orthorhombic In2Au5Sr (space group #71) was studied in r2SCAN, where its absorptive part of the interband relative permittivity at 3 eV equals 6.0 and its absorptive part of the interband relative permittivity at 5 eV equals 4.1.
tetragonal RhMnTiHf (space group #99) was studied in r2SCAN, where its absorptive part of the interband relative permittivity at 3 eV equals 24 and its absorptive part of the interband relative permittivity at 5 eV equals 13.
tetragonal AlGa2Zr (space group #119) was studied in r2SCAN, where its absorptive part of the interband relative permittivity at 0.5 eV equals 17, its absorptive part of the interband relative permittivity at 0.75 eV equals 14, its absorptive part of the interband relative permittivity at 1 eV equals 14, its absorptive part of the interband relative permittivity at 1.25 eV equals 12, its absorptive part of the interband relative permittivity at 1.5 eV equals 18 and its absorptive part of the interband relative permittivity at 2 eV equals 17.
Within r2SCAN, Pd8AgSi2 (space group Immm) is found to have an absorptive part of the interband relative permittivity at 0.5 eV of 96, an absorptive part of the interband relative permittivity at 0.75 eV of 55, an absorptive part of the interband relative permittivity at 1 eV of 39, an absorptive part of the interband relative permittivity at 1.25 eV of 35, an absorptive part of the interband relative permittivity at 1.5 eV of 29 and an absorptive part of the interband relative permittivity at 2 eV of 19.
orthorhombic Ir2LaCa2 (space group #71) was studied in r2SCAN, where its absorptive part of the interband relative permittivity at 3 eV equals 13 and its absorptive part of the interband relative permittivity at 5 eV equals 6.9.
Within r2SCAN, cubic GaCu6Ca12 (space group #204) is found to have an absorptive part of the interband relative permittivity at 3 eV of 5.5 and an absorptive part of the interband relative permittivity at 5 eV of 2.7.
Within r2SCAN, tetragonal Ni9MgGe2 (space group #123) is found to have an absorptive part of the interband relative permittivity at 3 eV of 9.5 and an absorptive part of the interband relative permittivity at 5 eV of 8.8.
cubic SnAlTa6 (space group #200) was studied in r2SCAN, where its absorptive part of the interband relative permittivity at 3 eV equals 16 and its absorptive part of the interband relative permittivity at 5 eV equals 11.
Within r2SCAN, cubic GaCuIrMg (space group #216) is found to have an absorptive part of the interband relative permittivity at 0.5 eV of 40, an absorptive part of the interband relative permittivity at 0.75 eV of 50, an absorptive part of the interband relative permittivity at 1 eV of 28, an absorptive part of the interband relative permittivity at 1.25 eV of 15, an absorptive part of the interband relative permittivity at 1.5 eV of 7.5 and an absorptive part of the interband relative permittivity at 2 eV of 7.9.
Within r2SCAN, Ca3Zn4Ge4 (space group Immm) is found to have an absorptive part of the interband relative permittivity at 3 eV of 19 and an absorptive part of the interband relative permittivity at 5 eV of 7.4.
η-TiNi3 (space group P63/mmc) was studied in r2SCAN, where its absorptive part of the interband relative permittivity at 0.5 eV equals 15, its absorptive part of the interband relative permittivity at 0.75 eV equals 28, its absorptive part of the interband relative permittivity at 1 eV equals 35, its absorptive part of the interband relative permittivity at 1.25 eV equals 47, its absorptive part of the interband relative permittivity at 1.5 eV equals 45 and its absorptive part of the interband relative permittivity at 2 eV equals 53.
Within r2SCAN, monoclinic InAu4 (space group #12) is found to have an absorptive part of the interband relative permittivity at 0.5 eV of 29, an absorptive part of the interband relative permittivity at 0.75 eV of 26, an absorptive part of the interband relative permittivity at 1 eV of 34, an absorptive part of the interband relative permittivity at 1.25 eV of 14, an absorptive part of the interband relative permittivity at 1.5 eV of 11 and an absorptive part of the interband relative permittivity at 2 eV of 10.
Within r2SCAN, orthorhombic RuTa3 (space group #71) is found to have an absorptive part of the interband relative permittivity at 0.5 eV of 55, an absorptive part of the interband relative permittivity at 0.75 eV of 55, an absorptive part of the interband relative permittivity at 1 eV of 46, an absorptive part of the interband relative permittivity at 1.25 eV of 40, an absorptive part of the interband relative permittivity at 1.5 eV of 38 and an absorptive part of the interband relative permittivity at 2 eV of 31.
Within r2SCAN, orthorhombic PtMo5Nb6 (space group #71) is found to have an absorptive part of the interband relative permittivity at 0.5 eV of 136, an absorptive part of the interband relative permittivity at 0.75 eV of 74, an absorptive part of the interband relative permittivity at 1 eV of 52, an absorptive part of the interband relative permittivity at 1.25 eV of 49, an absorptive part of the interband relative permittivity at 1.5 eV of 50 and an absorptive part of the interband relative permittivity at 2 eV of 31.
Within r2SCAN, trigonal AuPdGe2 (space group #164) is found to have an absorptive part of the interband relative permittivity at 3 eV of 8.6 and an absorptive part of the interband relative permittivity at 5 eV of 5.8.
tetragonal Zn7IrSr2 (space group #115) was studied in r2SCAN, where its absorptive part of the interband relative permittivity at 3 eV equals 7.8 and its absorptive part of the interband relative permittivity at 5 eV equals 5.4.